* tetragonal TlAcLa2 (P4/mmm): r2SCAN+rVV10 volume of the unit cell (4 atoms) 134.5 Å³, volume per atom 33.62 Å³
* CaAl2SiN4 (I-42m): DFT (r2SCAN) volume of the unit cell (16 atoms) 178.2 Å³
* triclinic PdBi14Br16 (P-1): r2SCAN+rVV10 volume of the unit cell 1068 Å³, number of atoms in the cell 31, volume per atom 34.45 Å³
* monoclinic BiGeSe4 (C2/m): r2SCAN+rVV10 volume of the unit cell 709.7 Å³, number of atoms in the cell 24
* tetragonal SnPb4STe4 (I4/mmm): DFT (LDA) volume of the unit cell (Z = 2) 624.9 Å³
* rhombohedral RuLa2Ba (R3m): MS-B86bl volume of the unit cell (hexagonal axes) 473.6 Å³, number of atoms in the cell 12
* tetragonal TiBaO3: DFT-PBE volume of the unit cell 68.09 Å³, number of formula units Z 1
* hexagonal Al5Co2 (P63/mmc): PBE+D3 volume of the unit cell 373.5 Å³, number of atoms in the cell 28
* La2Rh2In3 (C2/m): MACE-MPA-0 (machine-learned potential) volume of the unit cell 332.9 Å³, number of formula units Z 2
* tetragonal CdLa2O2Se2 (P42/nmc): r2SCAN+rVV10 volume of the unit cell 307.2 Å³, number of atoms in the cell 14, volume per atom 21.94 Å³
* tetragonal MnNiLa2O6 (I4/m): r2SCAN+U volume of the unit cell 231.8 Å³, number of formula units Z 2
* rhombohedral TiRb3Cl6 (R-3): DFT (r2SCAN) volume of the unit cell (hexagonal axes) 959.6 Å³, number of formula units Z 3
* hexagonal Au3La (P63/mmc): DFT (r2SCAN) volume of the unit cell 181.6 Å³, number of formula units Z 2, volume per atom 22.70 Å³
* hexagonal HgS (P63mc): Stillinger-Weber (force field) volume of the unit cell 201.0 Å³, number of atoms in the cell 8, volume per atom 25.13 Å³
* bcc SF6 (Im-3m): r2SCAN+D3(BJ) (remark: doubtful: two programs disagree under rev-vdW-DF2) volume of the unit cell 184.0 Å³, number of atoms in the cell 14
* CsNa3O2 (R-3m): rev-vdW-DF2 volume of the unit cell (hexagonal axes) 672.8 Å³, number of formula units Z 6